{"compound": "hexagonal GdMgGa", "space_group": "P-62m, no. 189", "method": "r²SCAN", "4p orbital population per Ga atom (occupied states)": 3.0, "Ga 4p-band center vs. EF (occupied states) [eV]": -1.85}
{"compound": "monoclinic PbAcAgS3", "space_group": "P21/m, no. 11", "method": "r2SCAN+rVV10", "4d orbital population per Ag atom (occupied states)": 9.8, "centre of gravity of the occupied Ag 4d states with respect to the top of the valence band [eV]": -3.47, "6s orbital population per Pb atom (occupied states)": 1.9, "centre of gravity of the occupied Pb 6s states with respect to the top of the valence band [eV]": -6.60, "6p orbital population per Pb atom (occupied states)": 1.5, "6d orbital population per Ac atom (occupied states)": 1.8}
{"compound": "hexagonal TlScTe2", "space_group": "P63/mmc, no. 194", "method": "r2SCAN+rVV10", "6s orbital population per Tl atom (occupied states)": 1.9, "centre of gravity of the occupied Tl 6s states with respect to the top of the valence band [eV]": -5.82, "6p orbital population per Tl atom (occupied states)": 1.0, "3d orbital population per Sc atom (occupied states)": 1.7, "centre of gravity of the occupied Sc 3d states with respect to the top of the valence band [eV]": -2.91, "5s orbital population per Te atom (occupied states)": 1.7}
{"compound": "C20H13ClO3", "space_group": "P-1", "method": "r2SCAN+rVV10", "3p orbital population per Cl atom (occupied states)": 5.0, "centre of gravity of the occupied Cl 3p states with respect to the top of the valence band [eV]": -2.71}
{"compound": "triclinic Ag5Au3S4", "space_group": "P1, no. 1", "method": "r²SCAN", "4d orbital population per Ag atom (occupied states)": 9.8, "centre of gravity of the occupied Ag 4d states with respect to the top of the valence band [eV]": -3.51, "5d orbital population per Au atom (occupied states)": 9.5, "centre of gravity of the occupied Au 5d states with respect to the top of the valence band [eV]": -3.49, "3p orbital population per S atom (occupied states)": 4.8, "centre of gravity of the occupied S 3p states with respect to the top of the valence band [eV]": -3.29}
{"compound": "α-MnCl2·4H2O", "method": "r2SCAN+U+rVV10", "3d orbital population per Mn atom (occupied states)": 5.2, "centre of gravity of the occupied Mn 3d states with respect to the top of the valence band [eV]": -1.95, "2p orbital population per O atom (occupied states)": 5.0, "centre of gravity of the occupied O 2p states with respect to the top of the valence band [eV]": -5.16, "1s orbital population per H atom (occupied states)": 0.4, "centre of gravity of the occupied H 1s states with respect to the top of the valence band [eV]": -7.88}
{"compound": "tetragonal SrCa2GeN", "space_group": "P4/mmm, no. 123", "method": "r²SCAN", "4s orbital population per Ge atom (occupied states)": 1.8, "Ge 4s-band center vs. EF (occupied states) [eV]": -7.13, "4p orbital population per Ge atom (occupied states)": 4.0, "Ge 4p-band center vs. EF (occupied states) [eV]": -0.71, "2p orbital population per N atom (occupied states)": 4.9, "N 2p-band center vs. EF (occupied states) [eV]": -1.22}
{"compound": "tetragonal Sc2Ni6P5", "space_group": "I4/mmm, no. 139", "method": "r²SCAN", "3d orbital population per Sc atom (occupied states)": 2.0, "Sc 3d-band center vs. EF (occupied states) [eV]": -2.96, "3d orbital population per Ni atom (occupied states)": 8.9, "Ni 3d-band center vs. EF (occupied states) [eV]": -2.65, "3p orbital population per P atom (occupied states)": 3.8, "P 3p-band center vs. EF (occupied states) [eV]": -5.70}
{"compound": "La3Fe2Ge2N3", "space_group": "I4/mmm", "method": "r²SCAN", "5d orbital population per La atom (occupied states)": 1.5, "La 5d-band center vs. EF (occupied states) [eV]": -2.75, "4f orbital population per La atom (occupied states)": 0.2, "La 4f-band center vs. EF (occupied states) [eV]": -2.17, "3d orbital population per Fe atom (occupied states)": 6.8, "Fe 3d-band center vs. EF (occupied states) [eV]": -2.52}
{"compound": "tetragonal CuAuGa2Te4", "space_group": "I-42m, no. 121", "method": "r2SCAN+rVV10", "3d orbital population per Cu atom (occupied states)": 9.8, "Cu 3d-band center vs. EF (occupied states) [eV]": -2.64, "5d orbital population per Au atom (occupied states)": 9.7, "Au 5d-band center vs. EF (occupied states) [eV]": -4.23, "4s orbital population per Ga atom (occupied states)": 1.2, "Ga 4s-band center vs. EF (occupied states) [eV]": -7.57}
{"compound": "BaMg3Cu", "space_group": "Pm-3m", "method": "r²SCAN", "5p orbital population per Ba atom (occupied states)": 6.0, "Ba 5p-band center vs. EF (occupied states) [eV]": -14.08, "3d orbital population per Cu atom (occupied states)": 9.9, "Cu 3d-band center vs. EF (occupied states) [eV]": -3.29}
{"compound": "orthorhombic RbZnNpTe3", "space_group": "Cmcm, no. 63", "method": "r2SCAN+rVV10", "4p orbital population per Rb atom (occupied states)": 6.0, "centre of gravity of the occupied Rb 4p states with respect to the top of the valence band [eV]": -11.93, "3d orbital population per Zn atom (occupied states)": 10, "centre of gravity of the occupied Zn 3d states with respect to the top of the valence band [eV]": -7.73, "6d orbital population per Np atom (occupied states)": 2.1, "5f orbital population per Np atom (occupied states)": 4.2}
{"compound": "orthorhombic K2RhS2", "space_group": "Immm, no. 71", "method": "r²SCAN", "3p orbital population per K atom (occupied states)": 6.0, "centre of gravity of the occupied K 3p states with respect to the top of the valence band [eV]": -14.14, "4d orbital population per Rh atom (occupied states)": 8.0, "centre of gravity of the occupied Rh 4d states with respect to the top of the valence band [eV]": -1.82, "3p orbital population per S atom (occupied states)": 4.9, "centre of gravity of the occupied S 3p states with respect to the top of the valence band [eV]": -2.80}
{"compound": "triclinic C10H18N4O4S3", "space_group": "P-1, no. 2", "method": "r2SCAN+rVV10", "2p orbital population per C atom (occupied states)": 2.7, "centre of gravity of the occupied C 2p states with respect to the top of the valence band [eV]": -5.21, "1s orbital population per H atom (occupied states)": 0.7, "centre of gravity of the occupied H 1s states with respect to the top of the valence band [eV]": -5.22, "2p orbital population per O atom (occupied states)": 4.4, "centre of gravity of the occupied O 2p states with respect to the top of the valence band [eV]": -4.34}
{"compound": "Sr2Au3ZnSn4", "space_group": "P-4m2", "method": "r²SCAN", "5p orbital population per Sn atom (occupied states)": 3.3, "Sn 5p-band center vs. EF (occupied states) [eV]": -2.95}
{"compound": "orthorhombic PdCu5Zn6", "space_group": "Cmmm, no. 65", "method": "r²SCAN", "4d orbital population per Pd atom (occupied states)": 9.6, "Pd 4d-band center vs. EF (occupied states) [eV]": -3.47, "3d orbital population per Cu atom (occupied states)": 9.8, "Cu 3d-band center vs. EF (occupied states) [eV]": -3.34, "3d orbital population per Zn atom (occupied states)": 10, "Zn 3d-band center vs. EF (occupied states) [eV]": -7.70}
{"compound": "Ca4BiSbI2", "space_group": "P2/m", "method": "r2SCAN+rVV10", "5p orbital population per Sb atom (occupied states)": 5.0, "centre of gravity of the occupied Sb 5p states with respect to the top of the valence band [eV]": -1.16, "5p orbital population per I atom (occupied states)": 5.7, "centre of gravity of the occupied I 5p states with respect to the top of the valence band [eV]": -4.22}
{"compound": "monoclinic LaC2BrO6", "space_group": "C2/c, no. 15", "method": "r²SCAN", "5d orbital population per La atom (occupied states)": 1.0, "centre of gravity of the occupied La 5d states with respect to the top of the valence band [eV]": -3.87, "4f orbital population per La atom (occupied states)": 0.2, "centre of gravity of the occupied La 4f states with respect to the top of the valence band [eV]": -2.41, "2p orbital population per C atom (occupied states)": 1.4, "centre of gravity of the occupied C 2p states with respect to the top of the valence band [eV]": -5.73}
{"compound": "orthorhombic Sc5Au2", "space_group": "Ibam, no. 72", "method": "r²SCAN", "3d orbital population per Sc atom (occupied states)": 1.9, "Sc 3d-band center vs. EF (occupied states) [eV]": -1.52, "5d orbital population per Au atom (occupied states)": 9.5, "Au 5d-band center vs. EF (occupied states) [eV]": -5.38}
{"compound": "Bi(TeO3)F", "space_group": "P21/m", "method": "r²SCAN", "6s orbital population per Bi atom (occupied states)": 1.8, "centre of gravity of the occupied Bi 6s states with respect to the top of the valence band [eV]": -7.78, "6p orbital population per Bi atom (occupied states)": 1.2, "centre of gravity of the occupied Bi 6p states with respect to the top of the valence band [eV]": -3.94, "5s orbital population per Te atom (occupied states)": 1.3, "centre of gravity of the occupied Te 5s states with respect to the top of the valence band [eV]": -7.92}
{"compound": "hexagonal TiTaInC", "space_group": "P-6m2, no. 187", "method": "r²SCAN", "5p orbital population per In atom (occupied states)": 2.3, "In 5p-band center vs. EF (occupied states) [eV]": -3.40, "2p orbital population per C atom (occupied states)": 3.3, "C 2p-band center vs. EF (occupied states) [eV]": -4.39}
{"compound": "C5H5Cl2Ru", "space_group": "C2/c", "method": "r2SCAN+rVV10", "4d orbital population per Ru atom (occupied states)": 6.7, "centre of gravity of the occupied Ru 4d states with respect to the top of the valence band [eV]": -1.96, "2p orbital population per C atom (occupied states)": 3.0, "1s orbital population per H atom (occupied states)": 0.7, "centre of gravity of the occupied H 1s states with respect to the top of the valence band [eV]": -6.89, "3p orbital population per Cl atom (occupied states)": 5.4}
{"compound": "monoclinic C2H12Cl6N6Sn", "space_group": "C2/c, no. 15", "method": "r2SCAN+rVV10", "2p orbital population per N atom (occupied states)": 4.2, "centre of gravity of the occupied N 2p states with respect to the top of the valence band [eV]": -4.87, "1s orbital population per H atom (occupied states)": 0.5, "centre of gravity of the occupied H 1s states with respect to the top of the valence band [eV]": -7.11, "3p orbital population per Cl atom (occupied states)": 5.5, "centre of gravity of the occupied Cl 3p states with respect to the top of the valence band [eV]": -1.47}
{"compound": "Ho5Ir2", "space_group": "C2/c", "method": "r²SCAN", "5d orbital population per Ho atom (occupied states)": 2.0, "Ho 5d-band center vs. EF (occupied states) [eV]": -2.10, "5d orbital population per Ir atom (occupied states)": 8.1, "Ir 5d-band center vs. EF (occupied states) [eV]": -2.95}